Simulation summary

At the PBE+D3(BJ) level, HfSSe (P3m1) shows a unit cell volume (Z = 1) of 68.90 Å³. According to r²SCAN, the lithium palladium hydride Li₂₁Pd₁₆H₂₁ (I4/mmm) has a unit cell volume (Z = 2) of 1126 Å³. According to r²SCAN+rVV10, Ge2Si (Fm-3m) has a unit cell volume (Z = 4) of 230.4 Å³. At the r²SCAN+U level, the iron titanium rhenium oxide FeTiReO₇ (R3) shows a unit cell volume (hexagonal axes) of 557.1 Å³ and a number of formula units Z of 3. According to MACE-MPA-0 (machine-learned potential), the W-Nb compound W₄Nb₃ (C2/m) has a unit cell volume (Z = 2) of 236.4 Å³. According to r²SCAN+rVV10, Li₂TeCl₆ (P3̄1m) has a unit cell volume (9 atoms) of 207.1 Å³. At the GFN1-xTB (tight binding) level, SnGe₂Si₂₁ (Cm) shows a unit cell volume (Z = 2) of 1081 Å³. At the r²SCAN+rVV10 level, the Cd-Bi compound CdBi₄ (P2₁/c) shows a unit cell volume (10 atoms) of 353.3 Å³. At the r²SCAN level, the niobium nitride Nb₄N₅ (P3̄m1) shows a unit cell volume (9 atoms) of 94.77 Å³. At the rVV10 level, VNi3Te8 (C2/m) shows a unit cell volume (24 atoms) of 601.4 Å³. At the r²SCAN level, the indium protactinium fluoride InPaF₆ (R3̄) shows a unit cell volume (hexagonal axes) of 488.2 Å³ and a number of atoms in the cell of 24. According to HSE06, Ga₂BAs₃ (Imm2) has a unit cell volume of 232.7 Å³ and a number of formula units Z of 2. According to PET-OMat-S (machine-learned potential), the strontium gold nitride Sr₄Au₂N (I4/mmm) has a unit cell volume (Z = 2) of 422.7 Å³ and a volume per atom of 30.19 Å³. According to PBEsol, the hafnium phosphide Hf₃P₄ (C2/m) has a unit cell volume of 273.7 Å³ and a number of formula units Z of 2. At the r²SCAN level, Al₂S₂Te (I4₁md) shows a unit cell volume (Z = 4) of 515.3 Å³. At the r²SCAN level, the Ta-Ir-Cu compound Ta₃Ir₄Cu (Pmmm) shows a unit cell volume of 121.3 Å³, a number of atoms in the cell of 8 and a volume per atom of 15.17 Å³. According to HSEsol, Cs₂MgTeS (Ima2) has a unit cell volume of 763.8 Å³ and a number of formula units Z of 4. According to r²SCAN, YAg3P (P4mm) has a unit cell volume of 98.69 Å³ and a number of formula units Z of 1. According to r²SCAN, the barium samarium copper oxide BaSm₂CuO₅ (Pnma) has a unit cell volume (Z = 4) of 519.5 Å³. At the vdW-DF2 level, the Ba-Ni-Ag compound BaNi₃Ag₂ (P6/mmm) shows a unit cell volume (6 atoms) of 122.4 Å³. According to PET-OMat-S+D3(BJ) (machine-learned potential), I₂Cl (C2) has a unit cell volume of 446.1 Å³ and a number of atoms in the cell of 12. At the PBE level, RuCoPdSi6 (I4mm) shows a unit cell volume of 264.5 Å³ and a number of formula units Z of 2. According to PBEsol, α-BiNbO₄ has a unit cell volume (Z = 4) of 331.4 Å³ and a volume per atom of 13.81 Å³. According to HSE06, Cs2Ca2PAs (Pmma) has a unit cell volume (12 atoms) of 434.7 Å³.